Calculated properties

DFT (r2SCAN) predicts that Sc1 Ti2 Zn6 [P6/mmm, no. 191] has a density of states within about 0.2 eV of the Fermi level of 0.744 states/eV per atom.